Within r²SCAN, the (110) surface of Li4(O2)3 (space group Cc) (ending in 2 Li over O and, on the other side, ending in LiO over O, O and Li) is found to have a γ_avg of 0.47 J m⁻² and a mean surface stress (f_xx + f_yy)/2 (tension positive) of 0.1 N/m.
Within r²SCAN, the (001) facet of Rh3PtGe4 (space group Pm) (top layer Ge, then Rh and, on the other side, top layer Ge, then Rh, Rh, Ge, Ge and Pt) is found to have a γ_avg of 1.68 J m⁻² and a mean surface stress (f_xx + f_yy)/2 (tension positive) of -0.4 N/m.
The (10-10) facet of lanthanum phosphate (space group P6222) (top layer 2 O, then 2 O and La2P2 and, on the other side, top layer 2 O, then LaP) was studied in r²SCAN, where its γ_avg equals 0.57 J m⁻², its occupied surface-state level above the bulk VBM equals 0.34 eV, its empty surface state depth below E_C equals 0.40 eV and its mean surface stress (f_xx + f_yy)/2 (tension positive) equals 1.1 N/m.
The (10-11) facet of CaAg4Sb2 (space group R-3m) (top layer a half-occupied layer of Sb, then Ag) was studied in r²SCAN, where its γ_avg equals 0.75 J m⁻² and its mean surface stress (f_xx + f_yy)/2 (tension positive) equals 0.6 N/m.
The (110) facet of Ca3Ni4In4 (space group I-43m) (top layer In, then 2 Ca and, on the other side, top layer Ni, then CaNi2In2) was studied in r²SCAN, where its γ_avg equals 1.06 J m⁻² and its mean surface stress (f_xx + f_yy)/2 (tension positive) equals 0.9 N/m.
Within r²SCAN, the (101) facet of Ba11In6O3 (space group I4/mcm) (top layer a half-occupied layer of Ba, then Ba and Ba and, on the other side, top layer a half-occupied layer of Ba, then Ba and In) is found to have a γ_avg of 0.54 J m⁻² and a mean surface stress (f_xx + f_yy)/2 (tension positive) of 0.3 N/m.
Within r²SCAN, the (101) facet of Mg7Sn (space group I4/mmm) (top layer Mg, then Mg, Mg, Mg, Mg, Mg and Sn and, on the other side, top layer Mg, then Sn) is found to have a γ_avg of 0.79 J m⁻² and a mean surface stress (f_xx + f_yy)/2 (tension positive) of 1.0 N/m.
Within r²SCAN, the (10-10) facet of YMgAl (space group P-62m) (top layer YMgAl, then Mg and, on the other side, top layer Mg, then Al) is found to have a γ_avg of 1.33 J m⁻² and a mean surface stress (f_xx + f_yy)/2 (tension positive) of 0.5 N/m.
The (100) facet of L12 CuAu3 (top layer 2 Au, then CuAu and, on the other side, top layer CuAu, then 2 Au) was studied in r²SCAN, where its γ_avg equals 1.18 J m⁻² and its mean surface stress (f_xx + f_yy)/2 (tension positive) equals 2.2 N/m.
Within r²SCAN, the (010) facet of Hf2TiIr2In3 (space group Amm2) (top layer TiIn, then In and, on the other side, top layer In, then Ir) is found to have a γ_avg of 1.52 J m⁻² and a mean surface stress (f_xx + f_yy)/2 (tension positive) of 1.1 N/m.
The (10-10) facet of PuNi5 (space group P6/mmm) (top layer Ni, then 2 Ni and, on the other side, top layer PuNi, then Ni) was studied in r²SCAN, where its γ_avg equals 2.04 J m⁻² and its mean surface stress (f_xx + f_yy)/2 (tension positive) equals 1.1 N/m.
Within r2SCAN+rVV10, the (100) facet of Zn4TeSe3 (space group P-43m) (top layer a half-occupied layer of Zn, then 2 Se and, on the other side, top layer a half-occupied layer of Zn, then TeSe) is found to have a γ_avg of 0.65 J m⁻² and a mean surface stress (f_xx + f_yy)/2 (tension positive) of 0.0 N/m.